Si3O4NCl (space group Cm); r²SCAN; average volume per atom: 13.5 Å³ per atom
NaScS2 (space group R-3m); LDA; lowest zone-centre optic mode frequency (negative when imaginary): 152.3 cm^-1
GaAs with 30% AlAs, doped with 10^19.4 cm⁻³ Zn, grown at 850 °C with anion share 0.6 and 10^−1 bar of hydrogen, annealed at 400 °C; VASP (PBEsol with hybrid band edges); common logarithm of the number of holes per cubic centimeter: 19.39; log10 of the compensating charge concentration in cm⁻³: 17.39; base-10 logarithm of the equilibrium solubility in cm⁻³: 19.90; dopant chemical potential relative to saturation: -0.177 eV
ordered Cs0.5Rb0.5F (space group R-3m); r²SCAN; high-frequency dielectric constant ε∞ (r2SCAN): 2.20